Simulation summary

MoMnGe [No. 189]
functional: PET-OMat-S (machine-learned potential)
remark: doubtful: it relaxed to a cell whose proportions differ from the given one's by over 8%
unit-cell volume (9 atoms): 127.1 Å³

BaSr2Zr3O9 [No. 164]
functional: r2SCAN meta-GGA
unit-cell volume (15 atoms): 217.5 Å³

double perovskite LiPr2OsO6
functional: r2SCAN meta-GGA
unit-cell volume: 246.4 Å³
number of atoms in the cell: 20

GaAlB2P4 [Pmm2]
functional: rVV10
unit-cell volume: 162.1 Å³
number of formula units Z: 1

Ba3SeTe2 [No. 71]
functional: DFT-LDA
unit-cell volume (Z = 2): 460.9 Å³

cervantite (antimony tetroxide)
functional: DFT (PBEsol)
unit-cell volume: 312.7 Å³
number of atoms in the cell: 24

Nb2Mn3Si [R-3m]
functional: DFT (PBEsol)
unit-cell volume (hexagonal axes): 233.9 Å³
number of atoms in the cell: 18

CsNpVBr6 [No. 149]
functional: r2SCAN+U+rVV10
unit-cell volume (9 atoms): 354.3 Å³